Simulation summary

Within r²SCAN, rhombohedral AlCOSc in R-3m is found to have a unit-cell volume (hexagonal axes) of 279.5 Å³, a number of formula units Z of 6 and a volume per atom of 11.65 Å³. Within PBE, InGa2AsSb2 in P3m1 is found to have a volume of the unit cell of 180.2 Å³ and a number of formula units Z of 1.